Computed values

When KCl2 in #12 is calculated with r2SCAN+rVV10, the unit cell volume (12 atoms) is 371.6 Å³. When Ta3Si2 in #127 is calculated with HSE06, the cell volume V is 155.9 Å³, the number of formula units Z is 2 and the volume per atom is 15.59 Å³. When RbZn2AsSe in #119 is calculated with r2SCAN, the unit cell volume is 284.5 Å³ and the number of atoms in the cell is 10. When VFeCoIn in #216 is calculated with r2SCAN (remark: not the ground state; doubtful), the volume of the unit cell (16 atoms) is 222.1 Å³ and the volume per atom is 13.88 Å³. We ran r2SCAN+rVV10 on Ti2SeS3 in #6 and found that its cell volume V is 120.2 Å³ and its number of atoms in the cell is 6. We ran LDA on Ag2CuSn in #6 and found that its conventional cell volume (8 atoms) is 131.7 Å³. When Mg5Au2 in C2/c is calculated with r2SCAN, the unit cell volume is 567.0 Å³, the number of atoms in the cell is 28 and the volume per atom is 20.25 Å³. We ran r2SCAN on AlSnF5 in #15 and found that its unit-cell volume is 374.9 Å³, its number of formula units Z is 4 and its volume per atom is 13.39 Å³. When InSb in #12 is calculated with TPSS, the cell volume is 107.9 Å³ and the number of atoms in the cell is 4. We ran PBEsol on ScNi4Cd in #216 and found that its conventional cell volume is 311.5 Å³, its number of atoms in the cell is 24 and its volume per atom is 12.98 Å³. We ran r2SCAN on Th2S3-type Ti2O3 and found that its cell volume (20 atoms) is 180.0 Å³. When V2GaSn2 in #64 is calculated with r2SCAN, the cell volume V is 713.2 Å³ and the number of formula units Z is 8. When HoFeTeO6 in #163 is calculated with r2SCAN+U, the conventional cell volume is 221.9 Å³ and the number of atoms in the cell is 18. When YSc3AlN5 in #160 is calculated with PET-OMat-S (machine-learned potential), the unit cell volume (hexagonal axes, Z = 3) is 346.1 Å³ and the volume per atom is 11.54 Å³. We ran r2SCAN on Sc3Pd2Ga3 in #189 and found that its conventional cell volume is 144.6 Å³, its number of atoms in the cell is 8 and its volume per atom is 18.07 Å³. When Fe(SO4)F in #15 is calculated with r2SCAN+U, the unit cell volume (28 atoms) is 332.1 Å³. We ran PET-OMat-S (machine-learned potential) on SrFe2As2 in #139 and found that its unit cell volume (Z = 2) is 184.0 Å³. When Mo2Ir5Pt in #38 is calculated with OFR2, the unit cell volume (Z = 2) is 230.6 Å³. When CaAu2AgZn2 in P-3m1 is calculated with PET-OMAD-S (machine-learned potential), the volume of the unit cell (Z = 1) is 110.9 Å³ and the volume per atom is 18.49 Å³. When TiMo2S8 in P-3m1 is calculated with r2SCAN+D3(BJ), the volume of the conventional unit cell (Z = 1) is 258.6 Å³ and the volume per atom is 23.51 Å³. When Ni2V4O9 in #9 is calculated with r2SCAN+U+rVV10, the volume of the conventional unit cell is 589.2 Å³, the number of formula units Z is 4 and the volume per atom is 9.820 Å³. We ran r2SCAN on Y2Ni8SiGe in #71 and found that its unit-cell volume is 324.7 Å³ and its number of formula units Z is 2. When CaHg in #166 is calculated with PET-OMAD-S (machine-learned potential), the volume of the unit cell (hexagonal axes) is 154.2 Å³, the number of formula units Z is 3 and the volume per atom is 25.71 Å³. We ran r2SCAN+rVV10 on C3NH5Br in #2 and found that its unit cell volume is 208.7 Å³ and its number of atoms in the cell is 20.